When ZnCr₂O₄ (zinc chromite) in Fd3̄m is calculated with revPBE+D3 (remark: in its own antiferromagnetic order), the magnetic moment is 0.00 μB/formula unit. We ran DFT (PBE) on AgRuF₆ in P4₂/mcm and found that its magnetic moment per formula unit is 0.00 μB. When AcOCl (actinium oxychloride) in P4/nmm is calculated with DFT (PBEsol), the magnetic moment is 0.00 μB/formula unit. When Lu₂TlC in R3̄m is calculated with DFT (r2SCAN), the total magnetic moment is 0.00 μB per formula unit. We ran DFT (r2SCAN) on ZrVGe2 in Pbam (remark: the magnetic order is undecided) and found that its magnetic moment per formula unit is 0.00 μB. When Fe₄Ir₂GaSi in P4̄m2 is calculated with DFT (PBEsol), the magnetic moment is 9.44 μB per formula unit. We ran r²SCAN+U on NaRuMo₂O₈ in C2/m and found that its net moment per formula unit is 1.00 μB. When K₂Ag₃InTe₄ in P4₂/mcm is calculated with HSEsol, the total spin moment is 0.00 μB per formula unit.